Simulation summary

Crystal & Symmetry & Functional & Result \\
\hline
monoclinic Ti4N4SO & Cm & DFT-PBEsol & unit cell volume 331.7 Å³; number of atoms in the cell 20 \\
cubic Zn2Mg6N & Fm-3m & rev-vdW-DF2 & cell volume V 629.0 Å³; number of formula units Z 4 \\
tetragonal Sc2AgAsSe2 & I-4m2 & MS0 & volume of the unit cell (12 atoms) 337.4 Å³ \\
Sr2MgPd4Sb3 & P-4m2 & PET-OMat-S (machine-learned potential) & cell volume V 233.1 Å³; number of atoms in the cell 10; volume per atom 23.31 Å³ \\
trigonal Pa2ZnO6 & P-31m & r²SCANh & volume of the conventional unit cell 126.3 Å³; number of formula units Z 1; volume per atom 14.03 Å³ \\
Mo2Fe & Fmmm & DFT-PBE & cell volume 173.1 Å³; number of atoms in the cell 12 \\
hexagonal Ni3Mn2La & P6/mmm & DFT-r2SCAN & volume of the unit cell 93.78 Å³; number of formula units Z 1; volume per atom 15.63 Å³ \\
CdBiS2Cl & Pnma & DFT-PBE & unit-cell volume (20 atoms) 497.0 Å³; volume per atom 24.85 Å³ \\
tetragonal Ir2FeMn & P4/mmm & DFT-r2SCAN & unit-cell volume 54.44 Å³; number of formula units Z 1 \\
monoclinic Sn3TiS8 & P2/m & r²SCAN+rVV10 & unit cell volume 267.6 Å³; number of atoms in the cell 12; volume per atom 22.30 Å³ \\
Li3PSe4 & P-43m & DFT (LDA) & cell volume V 224.7 Å³; number of formula units Z 1 \\
orthorhombic RuCu2Te3 & Pmn2_1 & r²SCAN+rVV10 & cell volume 1002 Å³; number of atoms in the cell 48 \\